Simulation summary

| compound | symmetry | method | remark | result |
|---|---|---|---|---|
| ZnBeSi₂As₄ | I-4 | PBEsol+D3 | - | unit cell volume (16 atoms) 315.1 Å³; volume per atom 19.69 Å³ |
| Hf₂SnS₆ | C2/m | SevenNet-l3i5+D3(BJ) (machine-learned potential) | - | cell volume V 393.8 Å³; number of formula units Z 2 |
| Na₂FeO₃ | Cc | r2SCAN meta-GGA | - | volume of the conventional unit cell 290.9 Å³; number of atoms in the cell 24 |
| Sc₃S₂ | R-3m | r2SCAN+SOC | - | unit cell volume (hexagonal axes) 294.0 Å³; number of atoms in the cell 15 |
| Cu₂MnFeS₄ | Cm | r2SCAN meta-GGA | - | volume of the unit cell 593.3 Å³; number of formula units Z 4 |
| CuZnGaS₃ | C222 | r2SCAN meta-GGA | - | volume of the unit cell (24 atoms) 453.4 Å³; volume per atom 18.89 Å³ |
| Zr₂Ag | I4/mmm | r2SCAN meta-GGA | - | volume of the conventional unit cell (6 atoms) 127.8 Å³; volume per atom 21.30 Å³ |
| Rb2Te3 | Immm | r2SCAN meta-GGA | - | unit-cell volume (Z = 2) 403.5 Å³ |
| β-gallia | C2/m | vdW-DF2 | - | unit cell volume 231.8 Å³; number of atoms in the cell 20; volume per atom 11.59 Å³ |
| K₅PS | P4/mmm | rSCAN | - | cell volume 223.0 Å³; number of atoms in the cell 7 |
| BaO₄ | P2/m | rev-vdW-DF2 | doubtful: the cell isn't fully relaxed | unit-cell volume 77.01 Å³; number of formula units Z 1 |
| RbFeO2 | Ima2 | r2SCAN+U+rVV10 | - | cell volume V (Z = 4) 267.8 Å³; volume per atom 16.74 Å³ |